DFT results

* Ba<sub>2</sub>PrSbO<sub>6</sub> (R-3): r2SCAN sum of the 0 K compliance matrix elements S<sub>11</sub> and S<sub>12</sub> 4.60 1/TPa, s<sub>13</sub>(0 K) -2.25 1/TPa, s<sub>33</sub>(0 K) 7.55 1/TPa
* AgCd<sub>2</sub>AlS<sub>4</sub> (I-42m): r2SCAN sum of the 0 K compliance matrix elements S<sub>11</sub> and S<sub>12</sub> 19.4 1/TPa, s<sub>13</sub>(0 K) -14.6 1/TPa, s<sub>33</sub>(0 K) 35.6 1/TPa